Computed values

1. Na3LaCl6 (space group R-3, No. 148), (11-20) facet, 14.0 Å film: HSE06 surface energy 0.26 J/m²